Computed values

Cd1 Ga2 O4 (space group #62) by r²SCAN => cell volume 286.2 Å³, number of formula units Z 4, volume per atom 10.22 Å³
K1 Li2 Rb1 Se2 (space group #99) by r²SCAN => cell volume 153.5 Å³, number of formula units Z 1
Be2 Hg1 Te4 Zn1 (space group #25) by r²SCAN+rVV10 => cell volume (8 atoms) 213.9 Å³, volume per atom 26.74 Å³
Cu5 Sn1 (space group #155) by LDA => cell volume (hexagonal axes) 226.8 Å³, number of formula units Z 3, volume per atom 12.60 Å³
La1 O6 Ru2 Ti1 (space group #146) by MACE-MPA-0 (machine-learned potential) => cell volume (hexagonal axes, 30 atoms) 362.5 Å³
Se1 Zn1 (space group #164) by r²SCAN+rVV10 => cell volume (Z = 2) 92.39 Å³, volume per atom 23.10 Å³
Ca1 La12 Y3 (space group #123) by r²SCAN => cell volume (Z = 1) 613.1 Å³
Si3GeO8 (space group P21212) by PET-OMat-S (machine-learned potential) => cell volume 367.7 Å³, number of formula units Z 2, volume per atom 15.32 Å³
Fe1 Ge2 (space group #140) by r²SCAN => cell volume 171.8 Å³, number of atoms in the cell 12, volume per atom 14.32 Å³
Ca4Fe4P4CN3 (space group I4mm) by r²SCAN+rVV10 => cell volume 429.0 Å³, number of formula units Z 2
Bi1 Cl2 Cu1 S1 (space group #36) by HSE => cell volume 451.2 Å³, number of atoms in the cell 20
Au2 Ca1 Ge2 Sr1 (space group #187) by r²SCAN => cell volume 135.3 Å³, number of formula units Z 1
Ca1 O8 Sr1 Y4 (space group #216) by LDA => cell volume 869.5 Å³, number of atoms in the cell 56
Fe1 Mn2 Ni1 (space group #119) by r²SCAN (remark: doubtful) => cell volume (Z = 2) 102.9 Å³
Cr2 N1 Rh1 (space group #160) by r²SCAN => cell volume (hexagonal axes, Z = 3) 133.7 Å³
double perovskite Ba2YSbO6 (space group #225) by r²SCAN => cell volume (40 atoms) 599.8 Å³
Bi4 O7 (space group #62) by r²SCAN+rVV10 => cell volume 667.0 Å³, number of formula units Z 4, volume per atom 15.16 Å³
Nb1 Rh3 (space group #194) by r²SCAN => cell volume 346.8 Å³, number of atoms in the cell 24
Ga24 In7 Mn1 N32 (space group #215) by r²SCANh => cell volume 777.6 Å³, number of formula units Z 1, volume per atom 12.15 Å³
Cd1 Se2 Te2 Zn3 (space group #160) by Stillinger-Weber (force field) => cell volume (hexagonal axes) 640.0 Å³, number of formula units Z 3
BaFeRhP2 (space group I-4m2) by LDA => cell volume 179.6 Å³, number of atoms in the cell 10, volume per atom 17.96 Å³
In1 S1 (space group #160) by LDA => cell volume (hexagonal axes) 299.6 Å³, number of formula units Z 6
Ni1 Si1 Sr2 (space group #38) by r²SCAN => cell volume (Z = 2) 217.2 Å³
Co7 Ni5 (space group #25) by HSE (remark: doubtful: the cell isn't fully relaxed) => cell volume (12 atoms) 141.8 Å³